Zn3BeSe4 [I-42m] / r²SCAN / Be-site V_zz: 0.00 ×10²¹ V/m² / Se-site V_zz: 0.98 ×10²¹ V/m² / η of the EFG at Se: 0.24
CaAgAlF6 [P-31c] / r²SCAN / Al-site V_zz: -0.147 ×10²¹ V/m² / η of the EFG at Al: 0.00 / unsigned quadrupole coupling constant (QCC) of Al: 0.520 MHz / highest NQR transition frequency for Al: 0.156 MHz / F-site V_zz: 6.26 ×10²¹ V/m² / η of the EFG at F: 0.87
CaPt2Sn [P63/mmc] / r²SCAN / Ca-site V_zz: -1.39 ×10²¹ V/m² / η of the EFG at Ca: 0.00 / unsigned quadrupole coupling constant (QCC) of Ca: 1.37 MHz / highest NQR transition frequency for Ca: 0.294 MHz / Sn-site V_zz: 16.7 ×10²¹ V/m² / η of the EFG at Sn: 0.00
SrBeGeO4 [I-4] / r²SCAN / Sr-site V_zz: 4.64 ×10²¹ V/m² / η of the EFG at Sr: 0.00 / unsigned quadrupole coupling constant (QCC) of Sr: 34.2 MHz / highest NQR transition frequency for Sr: 5.70 MHz / Be-site V_zz: 0.21 ×10²¹ V/m² / η of the EFG at Be: 0.00
RbEuHgSe3 [Cmcm] / r²SCAN+rVV10 / Rb-site V_zz: 0.84 ×10²¹ V/m² / unsigned quadrupole coupling constant (QCC) of Rb: 2.72 MHz / highest NQR transition frequency for Rb: 1.37 MHz
Sc4Rh2Au [R-3m] / r²SCAN / Rh-site V_zz: -0.83 ×10²¹ V/m² / η of the EFG at Rh: 0.00
Zr(O2)(SO4) [Pnma] / r²SCAN / Zr-site V_zz: 2.38 ×10²¹ V/m² / η of the EFG at Zr: 0.39 / unsigned quadrupole coupling constant (QCC) of Zr: 10.1 MHz / highest NQR transition frequency for Zr: 2.96 MHz / S-site V_zz: 0.40 ×10²¹ V/m² / η of the EFG at S: 0.74
BaYAuSeS2 [Cmcm] / r²SCAN+rVV10 / Se-site V_zz: -12.7 ×10²¹ V/m² / η of the EFG at Se: 0.13 / S-site V_zz: 9.13 ×10²¹ V/m² / η of the EFG at S: 0.15 / unsigned quadrupole coupling constant (QCC) of S: 15.3 MHz / highest NQR transition frequency for S: 7.69 MHz
CsSrH2F [P4/mmm] / r²SCAN / Cs-site V_zz: -0.43 ×10²¹ V/m² / η of the EFG at Cs: 0.00 / unsigned quadrupole coupling constant (QCC) of Cs: 0.036 MHz / highest NQR transition frequency for Cs: 0.008 MHz / Sr-site V_zz: -3.56 ×10²¹ V/m² / η of the EFG at Sr: 0.00
SrCuAu4In2 [R-3m] / r²SCAN / Sr-site V_zz: -0.10 ×10²¹ V/m² / η of the EFG at Sr: 0.00 / unsigned quadrupole coupling constant (QCC) of Sr: 0.760 MHz / highest NQR transition frequency for Sr: 0.127 MHz / Cu-site V_zz: 1.22 ×10²¹ V/m² / η of the EFG at Cu: 0.00
SrCa2Ga [Cmcm] / r²SCAN / Sr-site V_zz: -5.39 ×10²¹ V/m² / η of the EFG at Sr: 0.37 / unsigned quadrupole coupling constant (QCC) of Sr: 39.8 MHz / highest NQR transition frequency for Sr: 6.55 MHz / Ga-site V_zz: -4.94 ×10²¹ V/m² / η of the EFG at Ga: 0.86
ThTe3 [P21/m] / r²SCAN+rVV10 / Th-site V_zz: 5.45 ×10²¹ V/m² / η of the EFG at Th: 0.98 / unsigned quadrupole coupling constant (QCC) of Th: 410 MHz / highest NQR transition frequency for Th: 109 MHz
Hf2SnB [P63/mmc] / r²SCAN / Hf-site V_zz: 8.97 ×10²¹ V/m² / η of the EFG at Hf: 0.00 / unsigned quadrupole coupling constant (QCC) of Hf: 731 MHz / highest NQR transition frequency for Hf: 157 MHz / Sn-site V_zz: -32.8 ×10²¹ V/m² / η of the EFG at Sn: 0.00
Sr2GaRuO6 [C2/m] / r²SCAN / Sr-site V_zz: -1.85 ×10²¹ V/m² / η of the EFG at Sr: 0.50 / unsigned quadrupole coupling constant (QCC) of Sr: 13.6 MHz / highest NQR transition frequency for Sr: 2.22 MHz / Ga-site V_zz: -0.60 ×10²¹ V/m² / η of the EFG at Ga: 0.55
RuSe [P4/nmm] / r²SCAN+rVV10 / Ru-site V_zz: 3.65 ×10²¹ V/m² / η of the EFG at Ru: 0.00 / unsigned quadrupole coupling constant (QCC) of Ru: 40.6 MHz / highest NQR transition frequency for Ru: 12.2 MHz / Se-site V_zz: -10.1 ×10²¹ V/m² / η of the EFG at Se: 0.00
TiCo2Pt [P4/mmm] / r²SCAN / Ti-site V_zz: 1.06 ×10²¹ V/m² / η of the EFG at Ti: 0.00 / unsigned quadrupole coupling constant (QCC) of Ti: 6.34 MHz / highest NQR transition frequency for Ti: 1.36 MHz / Co-site V_zz: 5.27 ×10²¹ V/m²